Computed values

| Crystal | Functional | Remark | Electron barrier [eV] | Hole barrier [eV] |
|---|---|---|---|---|
| lithium/cadmium telluride (110) | r²SCAN with HSE06 band edges | this method failed a lab check: a barrier's change between two contacts on one III–V crystal; this method failed a lab check: a barrier's change between two nitrides or other such compounds on Si or Ge | -0.638 | 1.88 |
| lanthanum monosilicide/silicon (001), with Ga segregation | r²SCAN with HSE06 band edges | this method failed its lab check | 0.21 | 0.90 |